Calculated properties

P63mc Ru7B3(11-20) on P-1 Te3SeO8(001)
functional: r2SCAN+rVV10
minimum interfacial distance: 1.33 Å
dipole potential step across the interface: 0.07 eV

hexagonal Sr (0001)/tetragonal Bi2O2Se (103) junction
functional: r2SCAN+rVV10
minimum interfacial distance: 2.32 Å